Simulation summary

Hf3Se2 [I4/mmm] / DFT-r2SCAN / phonon-limited resistivity at 300 K 28.0 μΩ cm
WNbC [P-3m1] / DFT-PBEsol / phonon-limited resistivity at 300 K 14.4 μΩ cm
Sc2SbTe [R-3m] / DFT-r2SCAN / phonon-limited resistivity at 300 K 24.9 μΩ cm
Zr4CN3 [Pmmm] / DFT-r2SCAN / phonon-limited resistivity at 300 K 15.9 μΩ cm
La2Rh2Au [Cmmm] / PBEsol with spin–orbit coupling / phonon-limited resistivity at 300 K 63.0 μΩ cm
Ti3Zr3SiAs2 [P-62m, #189] / DFT-PBEsol (remark: doubtful) / phonon-limited resistivity at 300 K 78.3 μΩ cm
VTiB2 [Amm2, #38] / DFT-PBEsol / phonon-limited resistivity at 300 K 12.6 μΩ cm